We ran r2SCAN+U on FeSbO4 (space group Cmmm) (at 600 K) and found that its lattice thermal conductivity (a) is 12 W/(m K), its lattice thermal conductivity (b) is 8.3 W/(m K) and its lattice thermal conductivity (c) is 19 W/(m K).

When ordered HfSe1.5S0.5 (space group P-3m1) (T/K = 300) is calculated with r2SCAN+rVV10, the lattice thermal conductivity is 7.8 W/(m K), the isotopically pure lattice thermal conductivity is 7.8 W/(m K), the lattice thermal conductivity in 100 nm grains is 3.9 W/(m K), the lattice thermal diffusivity is 4.9 mm²/s, the isochoric heat capacity is 1.59 MJ/(m³ K) and the heat capacity weighted anharmonic linewidth percent of frequency is 2.9.

We ran r2SCAN+rVV10 on AlGaCu2Te4 (space group I-4) (T/K = 300) and found that its lattice thermal conductivity is 12 W/(m K), its isotopically pure lattice thermal conductivity is 12 W/(m K), its lattice thermal conductivity in 100 nm grains is 4.6 W/(m K), its lattice thermal diffusivity is 8.3 mm²/s, its isochoric heat capacity is 1.46 MJ/(m³ K) and its heat capacity weighted anharmonic linewidth percent of frequency is 0.98.

We ran r2SCAN on Cu2SrO2 (space group I41/amd) (T/K = 300) and found that its lattice thermal conductivity is 2.6 W/(m K), its isotopically pure lattice thermal conductivity is 2.6 W/(m K), its lattice thermal conductivity in 100 nm grains is 2.0 W/(m K), its lattice thermal diffusivity is 1.1 mm²/s, its isochoric heat capacity is 2.42 MJ/(m³ K) and its heat capacity weighted anharmonic linewidth percent of frequency is 5.7.

When hexagonal Gd2O2S (space group P-3m1) (at 600 K) is calculated with r2SCAN, the lattice thermal conductivity is 6.6 W/(m K), the isotopically pure lattice thermal conductivity is 6.6 W/(m K), the lattice thermal conductivity in 100 nm grains is 4.5 W/(m K), the lattice thermal diffusivity is 2.8 mm²/s, the isochoric heat capacity is 2.32 MJ/(m³ K) and the heat capacity weighted anharmonic linewidth percent of frequency is 2.7.

We ran r2SCAN on CuRu2(P2O7)2 (space group P-1) (at 600 K) and found that its lattice thermal conductivity is 2.2 W/(m K), its isotopically pure lattice thermal conductivity is 2.2 W/(m K), its lattice thermal conductivity in 100 nm grains is 1.9 W/(m K), its lattice thermal diffusivity is 0.74 mm²/s, its isochoric heat capacity is 2.95 MJ/(m³ K) and its heat capacity weighted anharmonic linewidth percent of frequency is 4.8.

We ran r2SCAN on B20 NiSi (T/K = 600) (remark: metallic, and in good metals electrons carry most of the heat; by r2SCAN, their part is 21 W/(m K) at 300 K; the lattice part leaves out scattering by electrons, so may be too high) and found that its lattice thermal conductivity is 1.8 W/(m K), its isotopically pure lattice thermal conductivity is 1.8 W/(m K), its lattice thermal conductivity in 100 nm grains is 1.7 W/(m K), its lattice thermal diffusivity is 0.50 mm²/s, its isochoric heat capacity is 3.61 MJ/(m³ K) and its heat capacity weighted anharmonic linewidth percent of frequency is 6.6.

We ran r2SCAN+rVV10 on Mg2SrSb2 (space group P-3m1) (T/K = 600) and found that its lattice thermal conductivity (a) is 3.7 W/(m K), its lattice thermal conductivity (b) is 3.7 W/(m K) and its lattice thermal conductivity (c) is 3.6 W/(m K).

We ran r2SCAN+U on AgCuFe2O4 (space group P-6m2) (at 300 K) and found that its lattice thermal conductivity (a) is 16 W/(m K), its lattice thermal conductivity (b) is 16 W/(m K) and its lattice thermal conductivity (c) is 26 W/(m K).

When Al2Se3 (space group Cc) (at 300 K) is calculated with r2SCAN, the lattice thermal conductivity (a) is 5.0 W/(m K), the lattice thermal conductivity (b) is 4.2 W/(m K) and the lattice thermal conductivity (c) is 6.9 W/(m K).

When Ni3(AsO4)2 (space group Cmce) (at 300 K) is calculated with r2SCAN+U, the lattice thermal conductivity (a) is 15 W/(m K), the lattice thermal conductivity (b) is 13 W/(m K) and the lattice thermal conductivity (c) is 17 W/(m K).

We ran r2SCAN on In2SnTeO8 (space group Cmmm) (at 600 K) and found that its lattice thermal conductivity (a) is 12 W/(m K), its lattice thermal conductivity (b) is 6.2 W/(m K) and its lattice thermal conductivity (c) is 12 W/(m K).

We ran r2SCAN on GaCrS3 (space group Pnma) (at 300 K) and found that its lattice thermal conductivity (a) is 8.9 W/(m K), its lattice thermal conductivity (b) is 34 W/(m K) and its lattice thermal conductivity (c) is 10 W/(m K).

When CuCa2O2F2 (space group I4/mmm) (T/K = 600) is calculated with r2SCAN, the lattice thermal conductivity is 3.8 W/(m K), the isotopically pure lattice thermal conductivity is 3.8 W/(m K), the lattice thermal conductivity in 100 nm grains is 3.3 W/(m K), the lattice thermal diffusivity is 1.2 mm²/s, the isochoric heat capacity is 3.20 MJ/(m³ K) and the heat capacity weighted anharmonic linewidth percent of frequency is 7.0.

We ran r2SCAN+rVV10 on AlCuP2S6 (space group R3) (T/K = 300) and found that its lattice thermal conductivity (a) is 6.8 W/(m K), its lattice thermal conductivity (b) is 6.8 W/(m K) and its lattice thermal conductivity (c) is 0.99 W/(m K).

When Fe(PO4)F (space group C2/c) (at 300 K) is calculated with r2SCAN+U, the lattice thermal conductivity (a) is 5.3 W/(m K), the lattice thermal conductivity (b) is 1.9 W/(m K) and the lattice thermal conductivity (c) is 4.7 W/(m K).